{"formula": "SnGeSi4N8", "sg": "Pm", "xc": "MACE-MPA-0 (machine-learned potential)", "unit cell volume [Å³]": 165.8, "number of formula units Z": 1}
{"formula": "Cs2KI3", "sg": "C2/m", "xc": "HSEsol", "volume of the conventional unit cell (Z = 4) [Å³]": 1242, "volume per atom [Å³]": 51.75}